First-principles data

TiN (100) [Fm-3m] on top of BAs (100) [F-43m]
functional: r²SCAN+rVV10
remark: this method failed a lab check: work of separation
W_sep: 1.66 J m-2

MgF2 (101) [P42/mnm] on top of Pb2O3 (10-2) [P21/c]
functional: r²SCAN+rVV10
W_sep: 0.62 J m-2
shortest interatomic distance across the interface: 1.94 Å
interfacial dipole shift: 1.01 eV

CaO (100) [Fm-3m] on top of ZrO2 (11-1) [P21/c]
functional: r²SCAN+rVV10
W_sep: 1.01 J m-2
shortest interatomic distance across the interface: 2.11 Å
interfacial dipole shift: -1.60 eV

BaTe (100) [Fm-3m] on top of RbErO2 (0001) [R-3m]
functional: r²SCAN+rVV10
W_sep: 0.16 J m-2
shortest interatomic distance across the interface: 3.83 Å
interfacial dipole shift: 1.10 eV

Co2Si (101) [Pnma] on top of SrZn2P2 (0001) [P-3m1]
functional: r²SCAN+rVV10
remark: this method failed a lab check: work of separation
W_sep: 2.28 J m-2

Ta2AgF12 (2L)
functional: r²SCAN+rVV10
work of separation W_sep: 0.264 J m-2
interlayer shear stiffness: 20.9 GPa/nm
vertical separation Δz from the lower layer's top atom to the upper layer's bottom atom: 0.784 Å

CdS (11-20) [P63mc] on top of SrO2 (001) [I4/mmm]
functional: r²SCAN+rVV10
W_sep: 0.378 J m-2
shortest interatomic distance across the interface: 2.78 Å
interfacial dipole shift: 0.710 eV

Ru(0001) on YPO4(100) (zircon structure)
functional: r²SCAN+rVV10
remark: this method failed a lab check: a work of adhesion's change between two substrates
W_sep: 1.01 J m-2
effective work of adhesion min(W_sep, 2γ_metal): 1.01 J m-2
Young contact angle θY: 134 degrees

Au (111) [Fm-3m] on top of BaSrTi2O6 (100) [I4mm] [perovskite (110)], lattice match 3
functional: r²SCAN+rVV10
remark: this method failed a lab check: work of separation
W_sep: 0.699 J m-2

TaN (100) [Fm-3m] on top of ZrS (001) [P4/nmm]
functional: r²SCAN+rVV10
W_sep: 1.30 J m-2
shortest interatomic distance across the interface: 2.14 Å
work function difference (film minus the substrate): -0.573 eV

Tm (0001) [P63/mmc] on top of Pd3P2S8 (0001) [P-3m1]
functional: r²SCAN+rVV10
remark: this method failed a lab check: work of separation
W_sep: 1.31 J m-2

YCuO2 (10-10) [P63/mmc] on top of MgSe (100) [Fm-3m]
functional: r²SCAN+rVV10
W_sep: 0.61 J m-2
shortest interatomic distance across the interface: 2.05 Å
interfacial dipole shift: -0.12 eV

Fm-3m AgBr(100) on F-43m TiNiSn(100)
functional: r²SCAN+rVV10
W_sep: 1.68 J m-2
shortest interatomic distance across the interface: 2.51 Å
interfacial dipole shift: 0.0188 eV

ScB2 (10-11) [P6/mmm] on top of Y2O3 (110) [Ia-3]
functional: r²SCAN+rVV10
remark: this method failed a lab check: work of separation
W_sep: 1.56 J m-2

Pmn21 Te2SO7(110) on R-3m KLuS2(10-14)
functional: r²SCAN+rVV10
W_sep: 0.735 J m-2
shortest interatomic distance across the interface: 2.16 Å
interfacial dipole shift: 0.855 eV

CdCl2 (0001) [R-3m] on top of BaS (100) [Fm-3m]
functional: r²SCAN+rVV10
W_sep: 0.248 J m-2
shortest interatomic distance across the interface: 3.54 Å
interfacial dipole shift: 0.00473 eV

La (0001) [P63/mmc] on top of LaMg3 (100) [Fm-3m]
functional: r²SCAN+rVV10
W_sep: 1.62 J m-2
shortest interatomic distance across the interface: 3.24 Å
work function difference (film minus the substrate): 0.00 eV

C2/m In2Si2O7(110) on P4/nmm TmOI(001)
functional: r²SCAN+rVV10
W_sep: 0.31 J m-2
shortest interatomic distance across the interface: 3.31 Å
interfacial dipole shift: 0.33 eV

Ta (110) [Im-3m] on top of Zr3GeO8 (101) [I-42m], lattice match 2
functional: r²SCAN+rVV10
remark: this method failed a lab check: work of separation
W_sep: 2.51 J m-2

SrCO3 (001) [Pnma] on top of NiPS3 (001) [C2/m]
functional: r²SCAN+rVV10
W_sep: 0.334 J m-2
shortest interatomic distance across the interface: 3.01 Å
interfacial dipole shift: -0.421 eV

Pnma PtSi(101) on Pnma Sn2S3(101)
functional: r²SCAN+rVV10
remark: this method failed a lab check: work of separation
W_sep: 0.75 J m-2

AlInAs2 (100) [P-4m2] [zincblende (110)] on top of OsSb2 (010) [Pnnm]
functional: r²SCAN+rVV10
W_sep: 1.46 J m-2
shortest interatomic distance across the interface: 2.58 Å
interfacial dipole shift: 0.132 eV

Co (10-10) [P63/mmc] on top of PaAs2 (001) [P4/nmm]
functional: r²SCAN+rVV10
W_sep: 2.82 J m-2
shortest interatomic distance across the interface: 2.30 Å
work function difference (film minus the substrate): 0.209 eV

Co (111) [Fm-3m] on top of ThGe (100) [Fm-3m]
functional: r²SCAN+rVV10
W_sep: 3.05 J m-2
shortest interatomic distance across the interface: 2.44 Å
work function difference (film minus the substrate): 1.22 eV